Simulation summary

We ran r²SCAN+rVV10 with HSE06 band edges on the point defect Sb_Te in ScSbTe3 [Pnma] (site 4c at 0.29 0.25 0.21, in the growth that favours it most) and found that its E_form at the VBM (q = 0) is 0.92 eV and its E_form at the VBM (q = -1) is 1.09 eV.

We ran r²SCAN with HSE06 band edges on the point defect Sr_Ag in Ag10Si3S11 [P-1] (site 2i at 0.39 0.97 0.3, in the growth that favours it most) (remark: further charges may be stable) and found that its E_form at the VBM (q = +1) is 0.09 eV and its E_form at the VBM (q = 0) is 2.08 eV.

We ran r²SCAN with HSE06 band edges on S vacancy in Nd10S19 [P42/n] (site 8g at 0.08 0.61 0.75, in the growth that favours it most) (remark: further charges may be stable) and found that its E_form at the VBM (q = 0) is 0.74 eV.

We ran r²SCAN with HSE06 band edges on the point defect V_Ti in Cu2TiSe3 [C2/m] (in the growth that favours it most) (remark: further charges may be stable) and found that its E_form at the VBM (q = +1) is 2.84 eV, its E_form at the VBM (q = 0) is 2.25 eV, its E_form at the VBM (q = -1) is 2.28 eV, its E_form at the VBM (q = -2) is 2.38 eV and its E_form at the VBM (q = -3) is 3.46 eV.

When the point defect P_S in Ir2S3 [Pbcn] (site 4c at 0 0.55 0.25, in the growth that favours it most) is calculated with r²SCAN with HSE06 band edges, the E_form at the VBM (q = 0) is 1.84 eV and the E_form at the VBM (q = -1) is 1.87 eV.

When Se on As's site in CuGa2AsSe2 [I-4m2] (in the growth that favours it most) is calculated with r²SCAN with HSE06 band edges, the E_form at the VBM (q = +1) is -0.08 eV and the E_form at the VBM (q = 0) is 0.80 eV.

We ran r²SCAN with HSE06 band edges on the point defect V_Zn in Ba3SrZn2W2O12 [R3m] (site 3a at 0 0 0.63, in the growth that favours it most) and found that its E_form at the VBM (q = +2) is 0.96 eV, its E_form at the VBM (q = +1) is 2.07 eV, its E_form at the VBM (q = 0) is 3.97 eV and its E_form at the VBM (q = -2) is 5.43 eV.

We ran r²SCAN+rVV10 with HSE06 band edges on the point defect As_Se in CuAlP2Se6 [R3] (site 9b at 0.03 0.65 0.98, in the growth that favours it most) and found that its E_form at the VBM (q = +1) is 0.60 eV, its E_form at the VBM (q = 0) is 1.11 eV and its E_form at the VBM (q = -1) is 2.30 eV.